DFT results

Q: What does vdW-DF3-opt1 give for orthorhombic ZrTiGe4 (space group F222)?
A: The volume of the unit cell is 403.1 Å³, the number of atoms in the cell is 24 and the volume per atom is 16.80 Å³.

Q: What does MACE-MPA-0+D3(BJ) (machine-learned potential) give for monoclinic HfSnO4 (space group P2/c)?
A: The volume of the unit cell (12 atoms) is 167.1 Å³.

Task: estimate the Stillinger-Weber (force field) result for trigonal Zn6SSe2Te3 (space group P3m1).
Answer: volume of the unit cell (Z = 1) 301.9 Å³ and volume per atom 25.16 Å³

Task: estimate the r²SCAN result for cubic InGa3As4 (space group P-43m).
Answer: volume of the unit cell 193.1 Å³ and number of atoms in the cell 8

Task: estimate the PBE result for orthorhombic Li9Mn2N8 (space group Pmm2).
Answer: volume of the unit cell 204.1 Å³, number of formula units Z 1 and volume per atom 10.74 Å³

Q: What does r²SCAN give for V6InSb (space group Pm-3)?
A: The volume of the unit cell (8 atoms) is 126.6 Å³.

Q: What does PBEsol give for trigonal Ag2CuIn (space group P3m1)?
A: The volume of the unit cell is 67.61 Å³, the number of formula units Z is 1 and the volume per atom is 16.90 Å³.

Q: What does r²SCAN+rVV10 give for tetragonal LiGa4I5 (space group I4)?
A: The volume of the unit cell is 661.0 Å³ and the number of atoms in the cell is 20.

Q: What does PBEsol give for α-TeO2 (space group P4_12_12)?
A: The volume of the unit cell is 173.1 Å³ and the number of formula units Z is 4.

Q: What does PET-OMAD-S (machine-learned potential) give for orthorhombic Ta5Ge (space group Cmmm)?
A: The volume of the unit cell (12 atoms) is 205.2 Å³.

Task: estimate the r²SCAN+rVV10 result for monoclinic C18H8Cl2CuI2N2O2 (space group P2_1/c).
Answer: volume of the unit cell (Z = 2) 900.9 Å³

Q: What does HISS+SOC give for trigonal Sb3AlN3P (space group P3m1)?
A: The volume of the unit cell is 171.1 Å³ and the number of formula units Z is 1.

Task: estimate the r²SCAN result for In3GaN4 (space group I-42m).
Answer: volume of the unit cell 231.8 Å³, number of formula units Z 2 and volume per atom 14.49 Å³

Q: What does r²SCAN give for Ba2In (space group Pnma)?
A: The volume of the unit cell (12 atoms) is 536.0 Å³.

Q: What does r²SCAN+U give for monoclinic Ba2YMoO6 (space group C2/m)?
A: The volume of the unit cell (20 atoms) is 297.6 Å³ and the volume per atom is 14.88 Å³.

Task: estimate the r²SCAN result for tetragonal SrNiAuGa2 (space group P4/nmm).
Answer: volume of the unit cell (Z = 2) 195.8 Å³